First-principles data

Fe6Co [R-3] was studied in r2SCAN + spin-orbit coupling, where its orbital moments (spins along c, Co) equals 0.063 μB and its orbital moments (spins along a, Co) equals 0.069 μB.